DFT results

We ran HSE06 hybrid DFT on the boron–phosphorus complex (B_Si–P_Si) in orthorhombic disilicon dinitride oxide [Cmc2₁] and found that its pair binding energy ((B_Si–P_Si)⁺¹ formed from B_Si⁰ + P_Si⁺¹, positive means attraction) is 0.24 eV, its pair binding energy ((B_Si–P_Si)⁰ formed from B_Si⁻¹ + P_Si⁺¹, positive means attraction) is 1.07 eV and its pair binding energy ((B_Si–P_Si)⁻² formed from B_Si⁻¹ + P_Si⁻¹, positive means attraction) is -0.13 eV.
When the carbon–carbon complex (C_O–C_O) in β-gallium oxide is calculated with PBE0 (remark: C_O–C_O(+6) may not be converged; the host may rearrange around C_O–C_O(+6); the host may rearrange around C_O(+2)), the pair binding energy ((C_O–C_O)⁺⁶ formed from C_O⁺² + C_O⁺⁴, positive means attraction) is -1.23 eV.
We ran HSE06 hybrid DFT on the nitrogen–silicon complex (N_O–Si_Ge) in rutile germanium dioxide (remark: N_O–Si_Ge(+5) may not be converged; N_O(+5) can rearrange into a lower defect; N_O(+5) may not be converged; the host may rearrange around N_O(+5)) and found that its pair binding energy ((N_O–Si_Ge)⁺⁵ formed from N_O⁺⁵ + Si_Ge⁰, positive means attraction) is 1.84 eV.
When the lanthanum–lanthanum complex (La_Hf–La_Zr) in HZO [Pc] (modeled as an ordered alloy) is calculated with PBE0 (remark: the host may rearrange around La_Hf–La_Zr(+1); the host may rearrange around La_Hf(+1)), the pair binding energy ((La_Hf–La_Zr)⁺¹ formed from La_Hf⁺¹ + La_Zr⁰, positive means attraction) is 0.84 eV.
When B on Mg's site next to F on O's site in MgO [Fm-3m] is calculated with r2SCAN meta-GGA (remark: B_Mg–F_O can rearrange into a lower defect), the pair binding energy ((B_Mg–F_O)⁺² formed from B_Mg⁺¹ + F_O⁺¹, positive means attraction) is 0.36 eV, the pair binding energy ((B_Mg–F_O)⁺¹ formed from B_Mg⁰ + F_O⁺¹, positive means attraction) is 0.86 eV and the pair binding energy ((B_Mg–F_O)⁰ formed from B_Mg⁻¹ + F_O⁺¹, positive means attraction) is 1.46 eV.
We ran r2SCAN meta-GGA on the chlorine–vacancy complex (Cl_O–V_O) in cuprite cuprous oxide and found that its pair binding energy ((Cl_O–V_O)⁺¹ formed from Cl_O⁺¹ + V_O⁰, positive means attraction) is 0.69 eV and its pair binding energy ((Cl_O–V_O)⁰ formed from Cl_O⁰ + V_O⁰, positive means attraction) is 0.35 eV.
We ran r2SCAN meta-GGA on the gallium–magnesium complex (Ga_Zn–Mg_Zn) in B4 zinc oxide and found that its pair binding energy ((Ga_Zn–Mg_Zn)⁺¹ formed from Ga_Zn⁺¹ + Mg_Zn⁰, positive means attraction) is -0.01 eV.
When Ga on Si's site next to Hf on Si's site in alpha-quartz SiO2 [P3221] is calculated with PBE0 (remark: Ga_Si–Hf_Si(0) has rearranged away from the named sites), the pair binding energy ((Ga_Si–Hf_Si)⁰ formed from Ga_Si⁰ + Hf_Si⁰, positive means attraction) is 0.36 eV.
When Cl on O's site next to Si on Al's site in alpha-Al2O3 [R-3c] is calculated with PBE0 (remark: Cl_O–Si_Al(-2) has rearranged away from the named sites; the host may rearrange around Cl_O–Si_Al(-2); the host may rearrange around Cl_O(-1)), the pair binding energy ((Cl_O–Si_Al)⁻² formed from Cl_O⁻¹ + Si_Al⁻¹, positive means attraction) is 2.29 eV.
When interstitial H next to interstitial O in HfO2 [Pca21] is calculated with PBE0, the pair binding energy ((Hᵢ–Oᵢ)⁺¹ formed from Hᵢ⁺¹ + Oᵢ⁰, positive means attraction) is 0.07 eV, the pair binding energy ((Hᵢ–Oᵢ)⁻¹ formed from Hᵢ⁺¹ + Oᵢ⁻², positive means attraction) is 0.85 eV and the pair binding energy ((Hᵢ–Oᵢ)⁻³ formed from Hᵢ⁻¹ + Oᵢ⁻², positive means attraction) is 0.40 eV.
When the germanium–lanthanum complex (Ge_Zr–La_Zr) in baddeleyite (zirconia) is calculated with PBE0 (remark: the host may rearrange around Ge_Zr–La_Zr(+1)), the pair binding energy ((Ge_Zr–La_Zr)⁺¹ formed from Ge_Zr⁺¹ + La_Zr⁰, positive means attraction) is 0.70 eV.
When the beryllium–vacancy complex (Be_Al–V_N) in 2H-aluminum nitride is calculated with r2SCAN meta-GGA, the pair binding energy ((Be_Al–V_N)⁺² formed from Be_Al⁰ + V_N⁺², positive means attraction) is 2.68 eV, the pair binding energy ((Be_Al–V_N)⁺¹ formed from Be_Al⁰ + V_N⁺¹, positive means attraction) is 2.17 eV, the pair binding energy ((Be_Al–V_N)⁰ formed from Be_Al⁻¹ + V_N⁺¹, positive means attraction) is 1.46 eV and the pair binding energy ((Be_Al–V_N)⁻¹ formed from Be_Al⁻¹ + V_N⁰, positive means attraction) is 0.59 eV.
We ran HSE06 hybrid DFT on the carbon–gallium complex (C_Si–Ga_Si) in diamond cubic silicon and found that its pair binding energy ((C_Si–Ga_Si)⁻¹ formed from C_Si⁰ + Ga_Si⁻¹, positive means attraction) is 0.36 eV.
We ran HSE06 hybrid DFT on the tin–hydrogen complex (Sn_In–Hᵢ) in monoclinic IGZO [P2/m] (modeled as an ordered alloy) and found that its pair binding energy (EF at the VBM, positive means attraction) is -0.41 eV, its pair binding energy (EF at midgap, positive means attraction) is -0.41 eV, its pair binding energy (EF at the CBM, positive means attraction) is -0.41 eV and its pair binding energy (neutral pair from neutral constituents, positive means attraction) is -0.41 eV.
We ran HSE06 hybrid DFT on the boron–magnesium complex (B_Ga–Mg_Ga) in wurtzite gallium nitride and found that its pair binding energy ((B_Ga–Mg_Ga)⁰ formed from B_Ga⁰ + Mg_Ga⁰, positive means attraction) is 0.57 eV and its pair binding energy ((B_Ga–Mg_Ga)⁻¹ formed from B_Ga⁰ + Mg_Ga⁻¹, positive means attraction) is 0.11 eV.
When the aluminum–hydrogen complex (Al_Si–Hᵢ) in beta-silicon nitride is calculated with r2SCAN meta-GGA, the pair binding energy ((Al_Si–Hᵢ)⁰ formed from Al_Si⁻¹ + Hᵢ⁺¹, positive means attraction) is 0.92 eV and the pair binding energy ((Al_Si–Hᵢ)⁻² formed from Al_Si⁻¹ + Hᵢ⁻¹, positive means attraction) is -0.44 eV.